Calculated properties

compound; symmetry; system; functional; remark; result; experiment
Sm₃MgAlS₇; P6₃; -; HSE06; 4f levels left out; computed direct band gap 3.77 eV; -
BaGa₂O₃S; Imm2; (010) facet, terminated by 2 O, with 2 Ga beneath, from the bulk band edges; HSE06; -; surface EA 3.25 eV; -
CrGa₄; Pnnm; -; PBEsol+DMFT at 600 K with a fixed double counting; -; share of the density of states projected onto magnetic ions at the poorer gap edge in dynamical mean-field theory (0 if there is no gap or a wide band sets it) 0.00 %; -
CsLi2Sb; R-3m; -; PBEsol+D3(BJ); without LO-TO splitting; maximum zone-center phonon frequency (no LO-TO splitting) 418 cm-1; -
bcc gold; -; -; PBEsol; -; N(E) within ~0.4 eV of EF 0.281 states/eV per atom; -
Ni₂Pt; Pnma; -; r²SCAN; -; "ρλ product along the least favorable axis 9.49 ×10⁻¹⁶ Ω m²; degree of spin polarization of the current 39 %"; -
wolframite-type MgWO4; P2/c; electrons; r²SCAN + spin-orbit coupling; -; "Seebeck coefficient (1e+18 cm⁻³ doping, 900 K) -814 μV/K; Seebeck coefficient (1e+19 cm⁻³ doping, 900 K) -615 μV/K; Seebeck coefficient (1e+20 cm⁻³ doping, 900 K) -418 μV/K; Seebeck coefficient (1e+21 cm⁻³ doping, 900 K) -225 μV/K"; -
CsHgBrCl2; P4/mmm; -; r²SCAN; -; heat of formation -1.33 eV per atom; -
LiAuO₂; Cmcm; -; HSE06; -; "mass per unit volume 7.545 g cm⁻³; average nearest-neighbour interatomic distance 2.011 Å; a-axis length 3.415 Å; cell length b 10.60 Å; cell parameter along the c axis 5.739 Å; average Li-site bond length (6 nearest neighbors) 2.331 Å"; -
NbAuZn4; P6/mmm; -; r²SCAN; -; N(EF) including spin-orbit coupling 0.36 per eV per atom; -
TiSHBr; R3m; -; rVV10; -; "C13 11.22 GPa; C33 51.96 GPa; C44 8.23 GPa; median of the optical transition energies 3.639 eV; isotropic Poisson ratio (VRH) 0.280"; -
Li4Sc3PuS8; R-3m; -; r²SCAN; -; heat of formation -1.98 eV per atom; -
K2Cd2OSe2; C2/m; -3% biaxial strain in the (010) plane; HSE06; -; "computed Eg (direct) 2.403 eV; strain energy 8.236 meV/atom; mean in-plane stress σ∥ (positive = tensile) -1.759 GPa"; -
AgGaSe2; P-4m2; -; r²SCAN+rVV10; -; "distance to the convex hull 35 meV/atom; cohesive energy of the solid 3.38 eV per atom; mass per unit volume 5.70 g cm⁻³"; "AgGaSe2 (I-42d): cohesive energy 3.651 eV per atom (mass spectrometry); AgGaSe2 (chalcopyrite, I-42d): density 5.84 g/cm³ (X-ray)"
RbPuGe₂Cl₈; P1̄; -; r²SCAN+rVV10; -; "distance to the convex hull 83 meV/atom; cohesive energy of the solid 3.58 eV per atom; mass per unit volume 3.46 g cm⁻³; formation enthalpy with spin-orbit coupling -1.638 eV per atom"; -
La₂CuAlS₅; Cmc2₁; -; r²SCAN; signs depend on the cell's orientation; "r33 (ionic) 1.88 pm/V; r23 (ionic) 1.64 pm/V; r13 (ionic) -0.44 pm/V; r42 (ionic) 0.71 pm/V; r51 (ionic) 0.71 pm/V"; -
C₁₁H₁₄ClNO₂; P2₁; -; r²SCAN+rVV10; -; conduction-band effective mass 6.60 mₑ; -
Si (silicon); -; complex of substitutional Bi and substitutional Al; HSE06; -; net magnetic moment of the defect with charge 0 0 μ_B; -
TlTmSnBr₆; P312; -; r²SCAN+rVV10; 4f levels left out; "computed direct band gap 3.54 eV; computed band gap with SOC 3.28 eV; computed direct band gap with SOC 3.36 eV"; -
La₅Mo₄O₁₆; P1; -; r²SCAN+U and PBEsol+U; signs depend on the cell's orientation; "piezoelectric strain constant d31 -1.0 pC/N; piezoelectric strain constant d32 -0.7 pC/N; piezoelectric strain constant d33 2.0 pC/N; piezoelectric strain constant d34 -1.7 pC/N; piezoelectric strain constant d35 0.6 pC/N; piezoelectric strain constant d36 -0.2 pC/N"; -
Ta₃Ni; Pm3̄n; -; SevenNet-0 (machine-learned potential); -; frequency of the lowest Γ-point optical mode (negative values denote imaginary frequencies) 71.45 cm-1; -
Na(100) (Im3̄m)/KSnAs(101̄0) (P6₃mc); -; -; r²SCAN+rVV10 with HSE06 band edges; this method failed a lab check: a barrier's change between two metals on one substrate; "φBn 0.720 eV; φBp 0.141 eV"; -
C18H20N4; P-1; -; r²SCAN+rVV10 shifted to the HSE06 gap; -; "n (λ = 589 nm, E at 50° to b) 1.54; refractive index n at 43° from [100] (λ = 589 nm) 1.81; refractive index n for 589 nm light polarised at 37° to the c axis 2.02"; -
RbMgAgTe₂; I4̄m2; -; r²SCAN; -; K0 23 GPa; -
amorphous Si64Al36 oxynitride with 55% N; -; -; r²SCAN+rVV10; a learned potential made the glass; "phonon heat capacity Cv(100 K) in the harmonic approximation 0.195 J g⁻¹ K⁻¹; phonon heat capacity Cv(150 K) in the harmonic approximation 0.354 J g⁻¹ K⁻¹; phonon heat capacity Cv(200 K) in the harmonic approximation 0.498 J g⁻¹ K⁻¹; phonon heat capacity Cv(250 K) in the harmonic approximation 0.622 J g⁻¹ K⁻¹; phonon heat capacity Cv(300 K) in the harmonic approximation 0.725 J g⁻¹ K⁻¹; phonon heat capacity Cv(400 K) in the harmonic approximation 0.877 J g⁻¹ K⁻¹"; -
CoNi₃; Pmmm; (012) facet, CoNi₃-terminated, with CoNi₃ beneath; r²SCAN; -; "m_loc of the uppermost Ni sites 0.83 μ_B; m_loc of the uppermost Co sites 2.03 μ_B"; -
Ba₄Hf₃TiO₁₂; Amm2; (100) facet, TiO₂-terminated, with BaO beneath, from the bulk band edges; HSE06; -; VBM depth below vacuum 7.10 eV; -
BaV(PO4)2; P-1; -; HSE06; -; computed band gap 2.65 eV; -
La₃O₃S; R3̄; -; GW (G0W0 from r²SCAN); -; computed band gap 1.13 eV; -
K2WMo2ReO12; P4/mmm; -; r²SCAN; -; volume 12.8 Å3/atom; -
Mn₂N (dimanganese nitride); P4₂/mnm; -; r²SCAN; -; "bare plasma frequency ωpl 2.24 eV; root-mean-square Fermi velocity 2.68 ×10⁵ m/s; electrical resistivity times electron MFP 31.1 ×10⁻¹⁶ Ω m²; minimum unscreened plasma frequency 1.86 eV; ħω_p (max) 2.40 eV; resistivity scaling figure of merit ρλ for the best axis 28.1 ×10⁻¹⁶ Ω m²"; -
Y₂GaSi; Amm2; -; r²SCAN; -; "number of electrons in occupied 4d states per Y atom 2.0; centre of gravity of the occupied Y 4d states with respect to the Fermi energy -1.82 eV; number of electrons in occupied 4s states per Ga atom 1.1; centre of gravity of the occupied Ga 4s states with respect to the Fermi energy -6.51 eV; number of electrons in occupied 4p states per Ga atom 2.4; centre of gravity of the occupied Ga 4p states with respect to the Fermi energy -2.30 eV"; -